* AuLa3O in Cmcm: r2SCAN+rVV10 volume 24.9 Å³/atom
* Ga4CdPt4Si3 in R3m: revTPSS volume 17.3 Å³/atom